Calculated properties

Compound & Symmetry & Functional & Result \\
\hline
Cu5Sn & C2/m & PET-OMat-S (machine-learned potential) & cell volume V 163.1 Å³; number of atoms in the cell 12 \\
TaNbNi & Fmmm & SevenNet-l3i5 (machine-learned potential) & cell volume V (Z = 8) 379.7 Å³ \\
CuFeS2 & I-42d & r²SCANh & cell volume V (16 atoms) 292.0 Å³; volume per atom 18.25 Å³ \\
MgAuScSiS4 & P1 & r²SCAN+rVV10 & cell volume V 1454 Å³; number of atoms in the cell 72; volume per atom 20.20 Å³ \\
Mg2GeSi2O8 & C2/m & r2SCAN & cell volume V (26 atoms) 271.0 Å³ \\
ordered Mg0.5Zn0.5Se & R-3m & PET-MAD-S 1.6 (machine-learned potential) & cell volume V (hexagonal axes, 12 atoms) 236.9 Å³ \\
Sr2AuAs & R-3m & PBEsol & cell volume V (hexagonal axes, Z = 3) 370.4 Å³ \\
RaSn3 & P63/mmc & r2SCAN & cell volume V (8 atoms) 273.5 Å³ \\